{"compound": "AgInSn", "space_group": "No. 216", "method": "LAK", "remark": "doubtful", "density of electronic states g(E) within roughly 0.4 eV on either side of the Fermi level [states/eV per atom]": 0.305}
{"compound": "TiVCu", "space_group": "No. 129", "method": "r²SCAN", "remark": "The state that began with all its spins parallel has lost its moments, and lies 17 meV per spin above this order in r2SCAN, which is far less than parallel spins do in the model. So its spins don't follow the model, and none of these values can be relied on", "site-averaged V spin moment (incl. induced contributions) [μB]": 1.21}
{"compound": "Sr₂Cu₃ZnAl₄", "space_group": "No. 115", "method": "r²SCAN", "interband ε2 at 0.5 eV": 54, "interband ε2 at 0.75 eV": 36, "interband ε2 at 1 eV": 26, "interband ε2 at 1.25 eV": 23, "interband ε2 at 1.5 eV": 19, "interband ε2 at 2 eV": 11}
{"compound": "Sc₅Si₂As", "space_group": "No. 140", "method": "r²SCAN", "magnetization [T]": 0.17, "electron spin polarisation at εF [%]": 52}
{"compound": "PbSnI₄", "space_group": "No. 12", "method": "r2SCAN+rVV10 shifted to the HSE06 gap", "long-wavelength index of refraction": 2.55, "optical dielectric constant": 6.49, "refractive index n (λ = 589 nm)": 2.79, "double refraction at long wavelengths": 0.053, "Δn(589 nm)": 0.080, "photon energy at which the direct absorption coefficient reaches 1 μm⁻¹ [eV]": 2.83}
{"compound": "Cs₂I₃O₈(IO₃)", "space_group": "No. 173", "method": "HSE06", "computed Eg (direct) [eV]": 4.25, "computed band gap in the presence of spin-orbit coupling [eV]": 4.14, "computed smallest direct gap including spin–orbit coupling (SOC) [eV]": 4.18}
{"compound": "TiPdNiGa", "space_group": "No. 216", "method": "r²SCAN", "density of electronic states g(E) within roughly 0.2 eV on either side of the Fermi level [states/eV per atom]": 0.790, "mean Fermi velocity ⟨vF⟩ [10⁵ m/s]": 3.021, "isotropic shear modulus μ (Hill approximation) [GPa]": 31.45, "Young's modulus (Voigt–Reuss–Hill average) [GPa]": 89.10, "elastic stiffness c11 [GPa]": 188.7, "elastic stiffness c12 [GPa]": 171.6}
{"compound": "AcTlSe₂(112̄0) surface", "space_group": "No. 166", "system": "9.0-Å-thick slab", "method": "HSE06", "avg. NN distance rNN [angstrom]": 3.028, "film thickness (nucleus to nucleus) [angstrom]": 6.637, "minimum atomic pair distance r_min [angstrom]": 2.944}
{"compound": "Y₄Ga₂O₉", "space_group": "No. 14", "system": "Si dopant on a Ga site (SiGa), Wyckoff 4e, x = 0.45, y = 0.17, z = 0.12", "method": "r2SCAN with HSE06 band edges", "unpaired-spin count for q = +1": 0.00, "unpaired-spin count for q = 0": 1}
{"compound": "Pt₃Ge₂", "space_group": "No. 63", "system": "neutral missing Ge atom (VGe), 4a site (0, 0, 0), Ge-rich conditions", "method": "r²SCAN", "formation energy [eV]": 1.3}
{"compound": "ordered Hg₀.₅Cd₀.₅Te(1 0 0) surface", "space_group": "No. 115", "system": "top layer CdTe, then HgTe, from the bulk band edges", "method": "r2SCAN+rVV10", "surface electron affinity (EA) [eV]": 4.9}
{"compound": "YNi₄Pt₈", "space_group": "No. 139", "method": "r²SCAN", "volume [Å³ per atom]": 15}
{"compound": "Li₅CoF₈", "space_group": "No. 65", "method": "r2SCAN+U", "⟨q_Bader⟩(Li) [e]": 0.92, "⟨q_Bader⟩(Co) [e]": 1.73, "⟨q_Bader⟩(F) [e]": -0.79}
{"compound": "Ag₃AuIn₂Ga₂Te₈", "space_group": "No. 3", "method": "phonons at Γ and the response to a field (r2SCAN+rVV10)", "relative permittivity εr (static, AMSET input)": 13.9, "effective energy of the polar optical phonons [meV]": 15}
{"compound": "Ba(N3)F", "space_group": "P63/mmc", "method": "HSE06", "computed Eg (direct) [eV]": 5.00, "computed band gap in the presence of spin-orbit coupling [eV]": 4.97, "density [g/cm^3]": 3.32, "signed distance to the hull of all other phases (positive above) [meV per atom]": 109}
{"compound": "C7H3Cl2NO", "space_group": "P-1", "method": "HSE06", "computed Eg (direct) [eV]": 4.16, "computed band gap in the presence of spin-orbit coupling [eV]": 4.03}
{"compound": "CsCuZrBr₆", "space_group": "No. 5", "method": "r2SCAN+rVV10", "electron effective mass along a [m₀]": 2.0, "electron effective mass me* along the b direction [m₀]": 4.0}
{"compound": "GaSb₃Se₄Te₂", "space_group": "No. 160", "method": "rVV10", "volume [Å³ per atom]": 29}
{"compound": "cubic CdSe (110) on top of cubic Lu₂O₃ (110)", "method": "r2SCAN+rVV10", "W_sep [J/m²]": 0.71, "shortest interfacial contact distance [angstrom]": 2.21, "dipole potential step across the interface [eV]": 1.80}
{"compound": "Fr₂LiAcBr₆", "space_group": "No. 225", "method": "r2SCAN+rVV10", "energy offset between the first and second valence bands [eV]": 0.00}
{"compound": "YTiS₃", "space_group": "No. 62", "method": "r²SCAN", "incompressibility [GPa]": 86}
{"compound": "CdZn2S3", "space_group": "Cc", "system": "S 2p3/2 core level", "method": "HSE06", "binding energy EB (E_VBM = 0) [eV]": 160.18}
{"compound": "Hf2Ge", "space_group": "I4/mcm", "method": "r²SCAN", "C11 [GPa]": 266, "C12 [GPa]": 83.8, "C13 [GPa]": 74.7, "C33 [GPa]": 276, "C44 [GPa]": 118, "C66 [GPa]": 87.0}
{"compound": "ThPtGa", "space_group": "No. 189", "method": "r²SCAN", "Bader volume averaged over Th sites [Å3]": 21.6, "Bader volume averaged over Pt sites [Å3]": 25.1, "Bader volume averaged over Ga sites [Å3]": 17.1}